Computed values

CuNiTe (F-43m, No. 216); SevenNet-l3i5 (machine-learned potential); conventional cell volume: 202.7 Å³; number of atoms in the cell: 12
Mo3TaNb12 (Amm2, No. 38); r2SCAN meta-GGA; cell volume: 558.5 Å³; number of atoms in the cell: 32
SnCuPdSb (P3m1, No. 156); DFT (PBE); volume of the unit cell (Z = 1): 82.08 Å³
Au2HfAl (Fm-3m); DFT (PBEsol); unit cell volume (16 atoms): 279.4 Å³; volume per atom: 17.46 Å³
germanium (Ge) (P43212, No. 96); vdW-DF-cx; unit cell volume (12 atoms): 257.0 Å³
AlNi6Co (P4/mmm, No. 123); DFT (PBE); conventional cell volume: 89.08 Å³; number of atoms in the cell: 8
Li4TeSeO8 (Amm2, No. 38); r2SCAN meta-GGA; cell volume: 319.2 Å³; number of atoms in the cell: 28
NiCo2Si6 (P-3m1, No. 164); PET-OMat-S (machine-learned potential); unit-cell volume (Z = 1): 116.0 Å³; volume per atom: 12.89 Å³
C10H4Cl4N2O2 (C2/c, No. 15); r2SCAN+D3(BJ); volume of the unit cell: 1175 Å³; number of atoms in the cell: 88
PdSi64 (R-3m); r2SCAN meta-GGA; unit cell volume (hexagonal axes, 195 atoms): 3912 Å³
ordered AlSe0.5S0.5 (Pmn21, No. 31); SevenNet-0 (machine-learned potential); conventional cell volume (8 atoms): 200.4 Å³; volume per atom: 25.04 Å³
trigonal tellurium (P3121, No. 152); MACE-MPA-0 (machine-learned potential) (remark: doubtful: it relaxed to a cell whose proportions differ from the given one's by over 8%); cell volume V: 97.80 Å³; number of atoms in the cell: 3
CaC2 (P42/mnm); PET-OMAD-S (machine-learned potential); volume of the unit cell: 101.2 Å³; number of atoms in the cell: 6
NbVS4 (Cmmm, No. 65); DFT (PBE); unit cell volume: 229.7 Å³; number of atoms in the cell: 12
magnesium sulfide (MgS) (R3m, No. 160); r2SCAN+rVV10; volume of the unit cell (hexagonal axes, Z = 9): 405.2 Å³; volume per atom: 22.51 Å³
hexagonal Gd2O3 (P-3m1); DFT (PBEsol); cell volume: 69.37 Å³; number of formula units Z: 1
barium hexafluorostannate (BaSnF6) (Fm-3m, No. 225); HSE06 hybrid DFT; conventional cell volume (32 atoms): 758.4 Å³; volume per atom: 23.70 Å³
Hf3Al3Li4O12Cl (P-43n, No. 218); r2SCAN meta-GGA; unit cell volume: 717.6 Å³; number of atoms in the cell: 46
Cs2HgSn3Se8 (P212121); AM05; conventional cell volume (56 atoms): 2051 Å³; volume per atom: 36.62 Å³
Nb3AsP2 (Cc, No. 9); PET-OMat-S (machine-learned potential); volume of the unit cell (Z = 4): 401.6 Å³
InPt2Y2 (Immm, No. 71); DFT-LDA; unit cell volume: 208.8 Å³; number of atoms in the cell: 10
B2PBi (R3m, No. 160); AM05; cell volume (hexagonal axes, Z = 3): 191.8 Å³
GaSb3O6 (P-1, No. 2); r2SCAN+rVV10; conventional cell volume (Z = 2): 320.6 Å³
AlHg2CuS4 (I-4, No. 82); r2SCAN meta-GGA; volume of the conventional unit cell: 349.0 Å³; number of formula units Z: 2